Computed values

## Pd13Tl9 (space group P-3m1, #164), Va_Pd^{0} center (site 3 of 4), 44 atoms/cell
HSE06 hybrid DFT results
average DOS within approximately ±0.4 eV of the Fermi level: 0.296 states/eV per atom

## Ni2FeNbO6 (space group R3, #146), evaluated at temperature T = 300 K
r²SCAN+U results
κL along a: 8.6 W/mK
lattice thermal conductivity along the b axis: 8.6 W/mK
phonon thermal conductivity parallel to c: 8.5 W/mK